Computed values

Crystal  Symmetry  Theory  Result
monoclinic FrCu2BrCl2  P2_1/m  r2SCAN+rVV10  cell volume V (Z = 2) 314.6 Å³
tetragonal YAg2B2C  I4/mmm  PBEsol  cell volume 160.2 Å³; number of atoms in the cell 12; volume per atom 13.35 Å³
tetragonal Ca6PSbCl6  P4/mmm  PBEsol  unit cell volume (14 atoms) 387.7 Å³
titanium(IV) oxide-II  Pbcn  PBEsol  unit cell volume 122.0 Å³; number of atoms in the cell 12
hexagonal NbMoCo6  P-6m2  PBEsol  volume of the conventional unit cell 90.62 Å³; number of formula units Z 1
monoclinic lanthanum pyrosilicate (La2Si2O7)  C2/c  HSE06  volume of the unit cell (Z = 4) 566.3 Å³; volume per atom 12.87 Å³
triclinic Ag24Mg7InF48  P-1  r2SCAN  volume of the conventional unit cell 1070 Å³; number of formula units Z 1
cubic CaErMg2  Fm-3m  r2SCAN  cell volume V 457.0 Å³; number of atoms in the cell 16